compound, space group, method, result
Cu3As, I-43d, r²SCAN, Im ε_inter at ħω = 0.5 eV 93; Im ε_inter at ħω = 0.75 eV 45; Im ε_inter at ħω = 1 eV 42; Im ε_inter at ħω = 1.25 eV 30; Im ε_inter at ħω = 1.5 eV 23; Im ε_inter at ħω = 2 eV 19
Sc-Ti-Cu compound Sc2TiCu, "P4/mmm, tetragonal", r²SCAN, Im ε_inter at ħω = 0.5 eV 56; Im ε_inter at ħω = 0.75 eV 31; Im ε_inter at ħω = 1 eV 39; Im ε_inter at ħω = 1.25 eV 38; Im ε_inter at ħω = 1.5 eV 22; Im ε_inter at ħω = 2 eV 18
Ca-Ga-Al compound CaGaAl, "C2/m, monoclinic", r²SCAN, Im ε_inter at ħω = 0.5 eV 40; Im ε_inter at ħω = 0.75 eV 23; Im ε_inter at ħω = 1 eV 25; Im ε_inter at ħω = 1.25 eV 24; Im ε_inter at ħω = 1.5 eV 26; Im ε_inter at ħω = 2 eV 29
Ta2V3Mo, R-3m, r²SCAN, Im ε_inter at ħω = 3 eV 20; Im ε_inter at ħω = 5 eV 17
CsAu3Si, C2/m, r²SCAN, Im ε_inter at ħω = 0.5 eV 17; Im ε_inter at ħω = 0.75 eV 10; Im ε_inter at ħω = 1 eV 9.5; Im ε_inter at ħω = 1.25 eV 15; Im ε_inter at ħω = 1.5 eV 12; Im ε_inter at ħω = 2 eV 8.2
Y2MgRh5Si2 (yttrium magnesium rhodium silicide), "P4/mbm, tetragonal", r²SCAN, Im ε_inter at ħω = 3 eV 8.6; Im ε_inter at ħω = 5 eV 9.2
Sr-Mg-Sn compound SrMgSn3, "I-4m2, tetragonal", r²SCAN, Im ε_inter at ħω = 3 eV 20; Im ε_inter at ħω = 5 eV 4.4
Y3ZnAl3Ge2 (yttrium zinc aluminum germanide), "P-62m, hexagonal", r²SCAN, Im ε_inter at ħω = 3 eV 20; Im ε_inter at ħω = 5 eV 6.7
CaPt3As (calcium platinum arsenide), "P4/nmm, tetragonal", r²SCAN, Im ε_inter at ħω = 0.5 eV 33; Im ε_inter at ħω = 0.75 eV 31; Im ε_inter at ħω = 1 eV 28; Im ε_inter at ħω = 1.25 eV 27; Im ε_inter at ħω = 1.5 eV 31; Im ε_inter at ħω = 2 eV 24
Y-Rh-Zn compound Y3RhZn, "Fmmm, orthorhombic", r²SCAN, Im ε_inter at ħω = 3 eV 11; Im ε_inter at ħω = 5 eV 6.9
CaYCuAs2 (calcium yttrium copper arsenide), "P63mc, hexagonal", r²SCAN, Im ε_inter at ħω = 0.5 eV 0.00; Im ε_inter at ħω = 0.75 eV 0.00; Im ε_inter at ħω = 1 eV 0.02; Im ε_inter at ħω = 1.25 eV 0.81; Im ε_inter at ħω = 1.5 eV 2.7; Im ε_inter at ħω = 2 eV 23
NbAg2Au8, C2/m, r²SCAN, Im ε_inter at ħω = 3 eV 12; Im ε_inter at ħω = 5 eV 5.7
La-Ag-Zn compound La2AgZn5, "Cmcm, orthorhombic", r²SCAN, Im ε_inter at ħω = 3 eV 8.7; Im ε_inter at ħω = 5 eV 6.5
Rh-Ir-Al compound Rh2IrAl, "I4/mmm, tetragonal", r²SCAN, Im ε_inter at ħω = 0.5 eV 63; Im ε_inter at ħω = 0.75 eV 62; Im ε_inter at ħω = 1 eV 50; Im ε_inter at ħω = 1.25 eV 47; Im ε_inter at ħω = 1.5 eV 41; Im ε_inter at ħω = 2 eV 36
Sr-Co-Pd-Al compound SrCoPdAl5, "Imm2, orthorhombic", r²SCAN, Im ε_inter at ħω = 0.5 eV 55; Im ε_inter at ħω = 0.75 eV 48; Im ε_inter at ħω = 1 eV 38; Im ε_inter at ħω = 1.25 eV 24; Im ε_inter at ħω = 1.5 eV 16; Im ε_inter at ħω = 2 eV 17
Fe2Co5Ir, I4/mmm, r²SCAN, Im ε_inter at ħω = 0.5 eV 90; Im ε_inter at ħω = 0.75 eV 56; Im ε_inter at ħω = 1 eV 46; Im ε_inter at ħω = 1.25 eV 31; Im ε_inter at ħω = 1.5 eV 25; Im ε_inter at ħω = 2 eV 21
Sc3Au2In, P4/mmm, r²SCAN, Im ε_inter at ħω = 3 eV 10; Im ε_inter at ħω = 5 eV 9.0
Ca-Pd-Ag compound CaPd2Ag3, "P6/mmm, hexagonal", r²SCAN, Im ε_inter at ħω = 3 eV 9.4; Im ε_inter at ħω = 5 eV 3.7
Sc-Mg compound Sc7Mg2, "P-31m, trigonal", r²SCAN, Im ε_inter at ħω = 0.5 eV 62; Im ε_inter at ħω = 0.75 eV 48; Im ε_inter at ħω = 1 eV 47; Im ε_inter at ħω = 1.25 eV 29; Im ε_inter at ħω = 1.5 eV 21; Im ε_inter at ħω = 2 eV 14
Y5TiN6 (yttrium titanium nitride), "C2/m, monoclinic", r²SCAN, Im ε_inter at ħω = 0.5 eV 11; Im ε_inter at ħω = 0.75 eV 2.9; Im ε_inter at ħω = 1 eV 1.1; Im ε_inter at ħω = 1.25 eV 0.42; Im ε_inter at ħω = 1.5 eV 0.24; Im ε_inter at ħω = 2 eV 1.5
Pd6Ba2SbTe, "C2/m, monoclinic", r²SCAN, Im ε_inter at ħω = 0.5 eV 24; Im ε_inter at ħω = 0.75 eV 17; Im ε_inter at ħω = 1 eV 16; Im ε_inter at ħω = 1.25 eV 14; Im ε_inter at ħω = 1.5 eV 18; Im ε_inter at ħω = 2 eV 16
WMoBeB (tungsten molybdenum beryllium boride), "Amm2, orthorhombic", r²SCAN, Im ε_inter at ħω = 0.5 eV 48; Im ε_inter at ħω = 0.75 eV 40; Im ε_inter at ħω = 1 eV 28; Im ε_inter at ħω = 1.25 eV 23; Im ε_inter at ħω = 1.5 eV 22; Im ε_inter at ħω = 2 eV 17
Sr-Rh-Ga compound SrRh2Ga9, "P6/mmm, hexagonal", r²SCAN, Im ε_inter at ħω = 0.5 eV 12; Im ε_inter at ħω = 0.75 eV 19; Im ε_inter at ħω = 1 eV 22; Im ε_inter at ħω = 1.25 eV 29; Im ε_inter at ħω = 1.5 eV 41; Im ε_inter at ħω = 2 eV 38
Ba-Ag-Zn compound BaAg3Zn2, "Cmcm, orthorhombic", r²SCAN, Im ε_inter at ħω = 3 eV 5.7; Im ε_inter at ħω = 5 eV 4.4